| Compound | Symmetry | Functional | Result |
|---|---|---|---|
| NiBi₃ | #11 | r2SCAN+rVV10 | resistivity–mean free path product along the worst axis 30.9 ×10⁻¹⁶ Ω m² |
| Ti₄FePt₅ | #123 | DFT-r2SCAN | resistivity–mean free path product along the worst axis 18.8 ×10⁻¹⁶ Ω m²; current spin polarization -2 % |
| MnRh5Pd2 | I4/mmm | DFT-r2SCAN | resistivity–mean free path product along the worst axis 10.9 ×10⁻¹⁶ Ω m² |
| Mg₄Ga₅ | #12 | DFT-r2SCAN | resistivity–mean free path product along the worst axis 18.2 ×10⁻¹⁶ Ω m² |
| La₂ZnSnBi₃ | #115 | r2SCAN+rVV10 | resistivity–mean free path product along the worst axis 52.2 ×10⁻¹⁶ Ω m² |
| CaZrAu₂Ga₂ | #187 | DFT-r2SCAN | resistivity–mean free path product along the worst axis 25.9 ×10⁻¹⁶ Ω m² |
| Ca₃Ni₆Sb₄As₂ | #71 | DFT-r2SCAN | resistivity–mean free path product along the worst axis 36.2 ×10⁻¹⁶ Ω m² |
| Y3Rh2Sn4 | C2/m | DFT-r2SCAN | resistivity–mean free path product along the worst axis 43.7 ×10⁻¹⁶ Ω m² |
| Zr₄CuAu | #123 | DFT-r2SCAN | resistivity–mean free path product along the worst axis 26.7 ×10⁻¹⁶ Ω m² |
| Fe2CoPt2 | C2/m | DFT-r2SCAN | resistivity–mean free path product along the worst axis 12.3 ×10⁻¹⁶ Ω m²; current spin polarization 65 % |
| SrLaFe2O6 | R32 | r2SCAN+U | resistivity–mean free path product along the worst axis 44.0 ×10⁻¹⁶ Ω m²; current spin polarization 100 % |
| Y₆ZnS₄ | #63 | DFT-r2SCAN | resistivity–mean free path product along the worst axis 30.2 ×10⁻¹⁶ Ω m² |
| Pd₄Cu₃Ga₂ | #164 | DFT-r2SCAN | resistivity–mean free path product along the worst axis 31.4 ×10⁻¹⁶ Ω m² |
| Ru₂Rh₃Pt₃ | #71 | DFT-r2SCAN | resistivity–mean free path product along the worst axis 7.50 ×10⁻¹⁶ Ω m² |
| Y6Bi2TeSe3 | C2/m | r2SCAN+rVV10 | resistivity–mean free path product along the worst axis 35.4 ×10⁻¹⁶ Ω m² |
| Ta₄CoRh | #124 | DFT-r2SCAN | resistivity–mean free path product along the worst axis 19.3 ×10⁻¹⁶ Ω m² |
| ordered NbNiGe₀.₅Si₀.₅ | #26 | DFT-r2SCAN | resistivity–mean free path product along the worst axis 31.3 ×10⁻¹⁶ Ω m² |
| Sc₃CuGa₅ | #189 | DFT-r2SCAN | resistivity–mean free path product along the worst axis 23.3 ×10⁻¹⁶ Ω m² |
| TaCo₃In₂ | #123 | DFT-r2SCAN | resistivity–mean free path product along the worst axis 112 ×10⁻¹⁶ Ω m² |
| Nb2Ru5CuB2 | P4/mbm | DFT-r2SCAN | resistivity–mean free path product along the worst axis 22.1 ×10⁻¹⁶ Ω m² |
| Ba₂Ru₂Ge₂N | #12 | DFT-r2SCAN | resistivity–mean free path product along the worst axis 66.9 ×10⁻¹⁶ Ω m² |
| Ta₂Co₃Ru | #194 | DFT-r2SCAN | resistivity–mean free path product along the worst axis 22.2 ×10⁻¹⁶ Ω m² |
| BiMgRh₂O₆ | #146 | DFT-r2SCAN | resistivity–mean free path product along the worst axis 45.5 ×10⁻¹⁶ Ω m²; current spin polarization -12 % |
| Pt2AgB | Cmcm | DFT-r2SCAN | resistivity–mean free path product along the worst axis 28.1 ×10⁻¹⁶ Ω m² |
| Cr₁₂P₇ | #174 | DFT-r2SCAN | resistivity–mean free path product along the worst axis 48.4 ×10⁻¹⁶ Ω m²; current spin polarization 7 % |
| Sc2MnCo3 | P63/mmc | DFT-r2SCAN | resistivity–mean free path product along the worst axis 17.3 ×10⁻¹⁶ Ω m²; current spin polarization 24 % |
| La₂NbPt₃Si₄ | #115 | DFT-r2SCAN | resistivity–mean free path product along the worst axis 180 ×10⁻¹⁶ Ω m² |
| VMoB₃ | #63 | DFT-r2SCAN | resistivity–mean free path product along the worst axis 18.6 ×10⁻¹⁶ Ω m² |
| V₃Fe | #123 | DFT-r2SCAN | resistivity–mean free path product along the worst axis 10.3 ×10⁻¹⁶ Ω m²; current spin polarization -6 % |
| MnNi₄Al | #12 | DFT-r2SCAN | resistivity–mean free path product along the worst axis 25.1 ×10⁻¹⁶ Ω m² |
| TiTaS₃ | #11 | DFT-r2SCAN | resistivity–mean free path product along the worst axis 37.1 ×10⁻¹⁶ Ω m² |
| CaPd₂Sb₂ | #129 | DFT-r2SCAN | resistivity–mean free path product along the worst axis 24.3 ×10⁻¹⁶ Ω m² |